rhenium iridium boride (Re2IrB6) (Cmcm), double counting: fixed, kelvin: 600, wavelength: 633 | r2SCAN+DMFT at 600 K with a fixed double counting, paramagnetic, from the conductivity under 0.5 eV | plasma energy of the conductivity under 0.5 eV by DMFT 4.69 eV
intermetallic Fe2Al9 (P2_1/c) | DFT (r2SCAN) | rms displacement along one axis at 298 K (Fe) 0.063 Å | rms displacement along one axis at 298 K (Al) 0.095 Å
ZnCuY2P2O2 (P-4m2), keeping the Y2CuZnAs2O2 lattice | hybrid DFT (HSE06) | lowest optical phonon at the zone centre (negative if imaginary) 31.74 cm⁻¹
cubic CdSe(110) deposited on tetragonal AgInSe2(110) | r2SCAN+rVV10 (remark: not checked against measurements) | valence offset (film less substrate) -0.41 eV | conduction offset (film less substrate) 0.17 eV